Simulation summary

monoclinic TaVPt₂ (space group C2/m, no. 12); r²SCAN+D3(BJ); conventional cell volume (16 atoms) 239.2 Å³
vacancy-ordered double perovskite rubidium hexachlorozirconate; DFT-HSE06; conventional cell volume (Z = 4) 1111 Å³
orthorhombic Sc₂Zn (space group Cmcm, no. 63); DFT-r2SCAN; conventional cell volume (Z = 4) 245.6 Å³; volume per atom 20.47 Å³
tetragonal Cu₃Ag₄ (space group I4/mmm, no. 139); DFT-r2SCAN; unit cell volume (14 atoms) 207.6 Å³
tetragonal Ca₄MgTl₅ (space group P4/mmm, no. 123); DFT-r2SCAN; unit cell volume 276.0 Å³; number of formula units Z 1
monoclinic BiSbS₃ (space group C2/m, no. 12); PBE+D3(BJ); unit cell volume (Z = 4) 487.0 Å³; volume per atom 24.35 Å³
orthorhombic CrFePt₂ (space group Pmmn, no. 59); DFT-PBEsol (remark: doubtful); unit-cell volume (8 atoms) 106.3 Å³
cubic ZnN₂O₆ (space group Pa3̄, no. 205); DFT-PBEsol; unit cell volume (Z = 4) 419.1 Å³; volume per atom 11.64 Å³
InGaSb2 (space group P3m1); PET-MAD-S 1.6 (machine-learned potential); unit cell volume 127.9 Å³; number of formula units Z 1
MgSc2O4 (space group Cmcm); DFT-r2SCAN; conventional cell volume (28 atoms) 304.4 Å³; volume per atom 10.87 Å³
tetragonal Zn₅Ag (space group P4/mmm, no. 123); DFT (LDA); unit cell volume (Z = 1) 80.49 Å³
hexagonal Cs₂AgAuTe₂ (space group P6̄m2, no. 187); DFT-r2SCAN; unit cell volume (6 atoms) 224.1 Å³
orthorhombic Rb₂NbSeBr₃F₂ (space group Fmm2, no. 42); DFT-HSE06; unit cell volume (36 atoms) 1144 Å³; volume per atom 31.77 Å³
perovskite potassium trifluoronickelate; CHGNet 0.3.0+D3(BJ) (machine-learned potential); conventional cell volume 65.33 Å³; number of atoms in the cell 5
SnS2 (space group R-3m); rVV10; cell volume V (hexagonal axes, Z = 9) 637.8 Å³
rhombohedral Ta₂MoN₃ (space group R32, no. 155); PET-MAD-S 1.6 (machine-learned potential); unit cell volume (hexagonal axes) 189.3 Å³; number of formula units Z 3; volume per atom 10.51 Å³
tetragonal Sr₂Ag (space group I4/mcm, no. 140); DFT-HSE06; cell volume V 475.6 Å³; number of atoms in the cell 12; volume per atom 39.64 Å³
orthorhombic RhNiAgTi₃ (space group Amm2, no. 38); MACE-MPA-0 (machine-learned potential); cell volume V (12 atoms) 183.3 Å³
orthorhombic CsAlSeS (space group Ama2, no. 40); DFT-PBEsol; volume of the conventional unit cell 560.2 Å³; number of atoms in the cell 16; volume per atom 35.01 Å³
ThCr2Si2-type LaCo₂Si₂ (space group I4/mmm, no. 139); PET-OMat-S (machine-learned potential); volume of the conventional unit cell 161.3 Å³; number of atoms in the cell 10
Zn2SnAs3 (space group Cc); DFT-r2SCAN; volume of the conventional unit cell 578.6 Å³; number of formula units Z 4; volume per atom 24.11 Å³
monoclinic AsN₉ (space group P2₁/c, no. 14); DFT-HSE06; conventional cell volume (40 atoms) 736.4 Å³
diamond cubic elemental silicon; PET-OMAD-S (machine-learned potential); cell volume 160.4 Å³; number of atoms in the cell 8
rhombohedral CaIn₂Se₄ (space group R3̄m, no. 166); r²SCAN+rVV10; conventional cell volume (hexagonal axes, Z = 3) 538.9 Å³; volume per atom 25.66 Å³